Simulation summary

When Li2SnCl6 in P-31m is calculated with r2SCANh, the total magnetic moment is 0.00 μB per formula unit. When CoMnFe2N4 in I-42m, No. 121 is calculated with r²SCAN, the total magnetic moment is 0.03 μB per formula unit. We ran r2SCAN+U on RhMoO4 in I41md, No. 109 and found that its total magnetic moment is 0.00 μB per formula unit. We ran r²SCAN on alpha-AgCuPO4 and found that its total magnetic moment is 0.00 μB per formula unit. We ran HSE on Cu16Cd7BeSi8S32 in Cm, No. 8 and found that its total magnetic moment is 0.00 μB per formula unit. We ran r2SCAN+rVV10 on RbNbS2 in R3m, No. 160 and found that its total magnetic moment is 0.00 μB per formula unit. We ran r²SCAN on LiY4RhSi4 in P21/m, No. 11 and found that its total magnetic moment is 1.2 μB per formula unit. When Co4Al3Si in P4/mmm, No. 123 is calculated with PBEsol+SOC, the total magnetic moment is 1.10 μB per formula unit. When Cr3Rh5 in Amm2, No. 38 is calculated with optB86b-vdW (remark: doubtful: the run may have ended in a false, metastable or unconverged electronic or spin state), the total magnetic moment is 0.00 μB per formula unit. When bobierrite (Mg3(PO4)2·8H2O) is calculated with r2SCAN+rVV10, the total magnetic moment is 0.00 μB per formula unit. When Sc4Co2Pd in R-3m, No. 166 is calculated with r²SCAN, the total magnetic moment is 0.00 μB per formula unit. When MnRhIr6 in P4/mmm, No. 123 is calculated with r²SCAN, the total magnetic moment is 0.00 μB per formula unit.